First-principles data

In2GeCl2Br2 (space group Immm) | rVV10 | volume of the unit cell (Z = 2) 422.5 Å³ | volume per atom 30.18 Å³